compound  method  remark  result
CuAl2(211)/LaMg3(100) junction  r2SCAN+rVV10  -  ideal work of separation (W_sep) 2.12 J m⁻²; shortest nearest-neighbour distance across the interface 2.60 Å; Φ(film) − Φ(substrate) 1.12 eV
Fm-3m Yb(111) on Im-3m W(111), fit 3  r2SCAN+rVV10  -  ideal work of separation (W_sep) 2.99 J m⁻²; shortest nearest-neighbour distance across the interface 2.74 Å; Φ(film) − Φ(substrate) -1.50 eV
4H SiC(11-20) on Cmcm InBr(010), fit 2  r2SCAN+rVV10  -  ideal work of separation (W_sep) 1.09 J m⁻²; shortest nearest-neighbour distance across the interface 2.32 Å; interfacial dipole shift 1.16 eV
Na(110)/Pt3Ge(101) junction  r2SCAN+rVV10  -  ideal work of separation (W_sep) 1.78 J m⁻²; shortest nearest-neighbour distance across the interface 2.72 Å; Φ(film) − Φ(substrate) -2.49 eV
Mo2C(010)/Ti8C5(0001) junction  r2SCAN+rVV10  -  ideal work of separation (W_sep) 5.22 J m⁻²; shortest nearest-neighbour distance across the interface 2.02 Å; Φ(film) − Φ(substrate) -0.71 eV
Hf2N2S(01-11)/Ba2PdF6(111) junction  r2SCAN+rVV10  -  ideal work of separation (W_sep) 0.61 J m⁻²; shortest nearest-neighbour distance across the interface 2.01 Å; interfacial dipole shift 1.64 eV
InF3(01-12)/ZnSe(110) junction  r2SCAN+rVV10  -  ideal work of separation (W_sep) 0.615 J m⁻²; shortest nearest-neighbour distance across the interface 1.96 Å; interfacial dipole shift -0.0731 eV
LaGa2(0001)/BeAl2O4(100) junction  r2SCAN+rVV10  this method failed a lab check: work of separation  ideal work of separation (W_sep) 2.02 J m⁻²
Tl(0001) on a Nb-terminated Nb2AlC(0001) substrate  r2SCAN+rVV10  -  separation work 2.44 J m⁻²; effective work of adhesion min(W_sep, 2γ_metal) 0.94 J m⁻²; equilibrium contact angle 0 degrees; interlayer distance at the interface 2.51 Å
SrN2O6(111)/Sb2TeSe2(0001) junction  r2SCAN+rVV10  -  ideal work of separation (W_sep) 0.17 J m⁻²; shortest nearest-neighbour distance across the interface 3.27 Å
I4/mmm OsAl2(001) on P21/c TaON(100), fit 2  r2SCAN+rVV10  -  ideal work of separation (W_sep) 2.29 J m⁻²; shortest nearest-neighbour distance across the interface 1.71 Å; interfacial dipole shift -1.49 eV
NbPd3(001)/TiB2(10-12) junction  r2SCAN+rVV10  -  ideal work of separation (W_sep) 4.35 J m⁻²; shortest nearest-neighbour distance across the interface 2.15 Å; Φ(film) − Φ(substrate) -0.35 eV